{"compound": "Ag2La2Y", "space_group": "No. 127", "method": "r2SCAN meta-GGA", "imaginary part of the dielectric constant due to interband transitions at 0.5 eV": 87, "imaginary part of the dielectric constant due to interband transitions at 0.75 eV": 69, "imaginary part of the dielectric constant due to interband transitions at 1 eV": 46, "imaginary part of the dielectric constant due to interband transitions at 1.25 eV": 31, "imaginary part of the dielectric constant due to interband transitions at 1.5 eV": 19, "imaginary part of the dielectric constant due to interband transitions at 2 eV": 11}